Computed values

FeOCl in Pmmn, orthorhombic by BLYP (remark: it relaxed far from the starting structure) → cell volume V (6 atoms) 157.3 Å³, volume per atom 26.22 Å³
GeGa₂Te₄ in I-4m2, tetragonal by CHGNet 0.3.0 (machine-learned potential) → cell volume V (14 atoms) 391.0 Å³, volume per atom 27.93 Å³
InAl₂Sb₃ in P3m1, trigonal by DFT-PBE → cell volume V (6 atoms) 194.0 Å³, volume per atom 32.34 Å³
LaPtAl in P-62m by DFT (r2SCAN) → cell volume V 196.7 Å³, number of atoms in the cell 9
CuZn₂CdO₄ in Pm, monoclinic by DFT-PBEsol → cell volume V 101.6 Å³, number of atoms in the cell 8
delta′-Ti₂N by DFT-PBE → cell volume V (Z = 4) 152.7 Å³
ErHfZnSi₂ in C2/m, monoclinic by DFT (r2SCAN) → cell volume V (80 atoms) 1436 Å³
Pb₂ZrSnO₆ in R3m, rhombohedral by DFT (LDA) → cell volume V (hexagonal axes, 30 atoms) 414.6 Å³